Simulation summary

Formula & Space group & System & Functional & Energy relative to the Cm order with 67% unlike pairs [meV/atom] \\
\hline
Cu2ZnSiSSe3 & Cm & Cm order with 50% unlike pairs & r2SCAN & 2.351 \\